{"compound": "Sr2CaTeO6", "space_group": "I4/m", "method": "DFT-r2SCAN", "mass density [g/cc]": 5.24, "decomposition energy (negative if stable) [meV per atom]": 12, "cohesive energy of the solid [eV per atom]": 5.10}
{"compound": "cinnabar-type HgSe", "method": "DFT-r2SCAN", "mass density [g/cc]": 8.34, "decomposition energy (negative if stable) [meV per atom]": -169, "cohesive energy of the solid [eV per atom]": 1.76, "observed": "HgSe (F-43m): cohesive energy 344 kJ/mol (heats of formation); HgSe (zincblende, F-43m): density 8.24 g/cm³ (calculated from unit cell)"}
{"compound": "Na5SnTe", "space_group": "P4/mmm", "method": "DFT-r2SCAN", "mass density [g/cc]": 2.88, "cohesive energy of the solid [eV per atom]": 2.13, "total DOS at the Fermi energy [per eV per atom]": 0.164}
{"compound": "YCo4B", "space_group": "P6/mmm", "system": "no spin", "method": "DFT-r2SCAN", "mass density [g/cc]": 7.86, "cohesive energy of the solid [eV per atom]": 4.94, "total DOS at the Fermi energy [per eV per atom]": 1.08}
{"compound": "calcium beryllium arsenide (CaBe2As2)", "space_group": "P-3m1", "method": "DFT-r2SCAN", "mass density [g/cc]": 3.92, "decomposition energy (negative if stable) [meV per atom]": -112, "cohesive energy of the solid [eV per atom]": 3.84}
{"compound": "nickel tantalum sulfide (NiTa2S5)", "space_group": "Cmcm", "method": "r2SCAN+rVV10", "mass density [g/cc]": 6.12, "decomposition energy (negative if stable) [meV per atom]": 1, "cohesive energy of the solid [eV per atom]": 5.69, "total DOS at the Fermi energy [per eV per atom]": 0.10}
{"compound": "zirconium iron hydride (ZrFeH3)", "space_group": "Cmcm", "method": "DFT-PBEsol", "mass density [g/cc]": 6.48, "total DOS at the Fermi energy [per eV per atom]": 0.26}
{"compound": "PtAg2", "space_group": "P-3m1", "method": "DFT-PBEsol", "mass density [g/cc]": 14.33, "average distance from each atom to its closest neighbor [Å]": 2.794, "cell length a [Å]": 2.794, "lattice parameter c [Å]": 7.040, "average nearest-neighbor distance at the 12-coordinate Ag site [Å]": 2.822}
{"compound": "potassium neptunium fluoride (K3NpF8)", "space_group": "I4/mmm", "method": "DFT-r2SCAN", "mass density [g/cc]": 4.13, "decomposition energy (negative if stable) [meV per atom]": -28, "cohesive energy of the solid [eV per atom]": 4.57}
{"compound": "LaHBr", "space_group": "R-3m", "method": "r2SCAN+rVV10", "mass density [g/cc]": 5.01, "decomposition energy (negative if stable) [meV per atom]": -35, "cohesive energy of the solid [eV per atom]": 4.14, "total DOS at the Fermi energy [per eV per atom]": 0.15}
{"compound": "α-YSF", "method": "DFT-r2SCAN", "mass density [g/cc]": 4.77, "cohesive energy of the solid [eV per atom]": 5.99, "observed": "density 4.79 g/cm³ (tetragonal PbFCl type, X-ray density)"}
{"compound": "lanthanum copper iron oxide (LaCu3Fe4O12)", "space_group": "Im-3", "method": "DFT-r2SCAN", "mass density [g/cc]": 6.25, "decomposition energy (negative if stable) [meV per atom]": -10, "cohesive energy of the solid [eV per atom]": 5.00, "total DOS at the Fermi energy [per eV per atom]": 0.17}
{"compound": "RbTaN2", "space_group": "R-3m", "method": "DFT-PBE", "mass density [g/cc]": 8.26, "decomposition energy (negative if stable) [meV per atom]": 225, "cohesive energy of the solid [eV per atom]": 5.55}
{"compound": "LaTiTaO6", "space_group": "C2", "method": "DFT-PBE", "mass density [g/cc]": 6.34, "decomposition energy (negative if stable) [meV per atom]": 8, "cohesive energy of the solid [eV per atom]": 7.22}
{"compound": "SrMnGe2", "space_group": "I-4m2", "method": "DFT-r2SCAN", "mass density [g/cc]": 5.41, "decomposition energy (negative if stable) [meV per atom]": 40, "cohesive energy of the solid [eV per atom]": 3.70, "total DOS at the Fermi energy [per eV per atom]": 0.30}
{"compound": "rock-salt TaC", "method": "r2SCAN+rVV10", "mass density [g/cc]": 14.50, "decomposition energy (negative if stable) [meV per atom]": -39, "cohesive energy of the solid [eV per atom]": 8.75, "total DOS at the Fermi energy [per eV per atom]": 0.30, "observed": "density 14.65 g/cm³ (cubic, single crystal, 298 K), cohesive energy 1635 kJ/mol (B1)"}